Computed values

Ca3Mg2Cu2As4 (space group P-3m1), at 300 K by DFT (r2SCAN) → frequency below which heat is carried in 100 nm grains (50%) 82 cm-1, frequency below which heat is carried in 100 nm grains (90%) 145 cm-1